DFT-HSE06 gives the complex formed by substitutional hafnium on the silicon site and a silicon vacancy in alpha-quartz silica (remark: Hf_Si–v_Si(-4) can rearrange into a lower defect; Hf_Si–v_Si(-4) has rearranged away from the named sites; Hf_Si–v_Si(-4) may not be converged; Hf_Si–v_Si can rearrange into a lower defect; shallow levels aren't counted) a most negative thermodynamically stable charge state of -4 e.

DFT-HSE06 gives the complex formed by substitutional aluminum on the zinc site and a gallium vacancy in IGZO (space group P2/m) (an ordered alloy) (remark: Al_Zn–v_Ga(-2) can rearrange into a lower defect; Al_Zn–v_Ga can rearrange into a lower defect; shallow levels aren't counted) a most negative thermodynamically stable charge state of -2 e.

DFT-HSE06 gives the complex formed by substitutional calcium on the yttrium site and an yttrium vacancy in cubic yttrium oxide (space group Ia-3) (remark: Ca_Y–v_Y(-4) may not be converged; shallow levels aren't counted) a most negative thermodynamically stable charge state of -4 e.

DFT-HSE06 predicts that the complex formed by a hafnium vacancy and the hydrogen interstitial in ordered Hf0.5Zr0.5O2 (space group Pc) (an ordered alloy) (remark: v_Hf–H_i(-5) may not be converged; shallow levels aren't counted) has a most negative thermodynamically stable charge state of -5 e.

DFT-HSE06 gives the complex formed by substitutional magnesium on the silicon site and substitutional magnesium on the silicon site in beta-silicon nitride (remark: Mg_Si–Mg_Si(-4) may not be converged; shallow levels aren't counted) a most negative thermodynamically stable charge state of -4 e.

DFT-HSE06 gives F on O's site in ZrSiO4 (space group I41/amd) (remark: the host may rearrange around F_O(-1); shallow levels aren't counted) a most negative thermodynamically stable charge state of -1 e.

DFT-HSE06 predicts that the complex formed by substitutional arsenic on the nitrogen site and the beryllium interstitial in gallium nitride (remark: the host may rearrange around As_N–Be_i(0); shallow levels aren't counted) has a most negative thermodynamically stable charge state of 0 e.

DFT-HSE06 predicts that the complex formed by substitutional strontium on the lanthanum site and a lanthanum vacancy in hexagonal lanthanum oxide (remark: shallow levels aren't counted) has a most negative thermodynamically stable charge state of -4 e.